## BeAl2SiS6 (Cmc21, No. 36)
HSE06+D3 results
unit-cell volume (Z = 4): 691.6 Å³
volume per atom: 17.29 Å³

## Ta5Mn4Co (P4/mmm, No. 123)
DFT (PBEsol) results
volume of the unit cell (Z = 1): 138.9 Å³
volume per atom: 13.89 Å³

## CaVHSiO4 (C2/c, No. 15)
r²SCAN+U results
unit-cell volume: 349.1 Å³
number of atoms in the cell: 32
volume per atom: 10.91 Å³

## Mg2ScTaO6 (R3, No. 146)
DFT (r2SCAN) results
unit-cell volume (hexagonal axes, Z = 3): 328.2 Å³
volume per atom: 10.94 Å³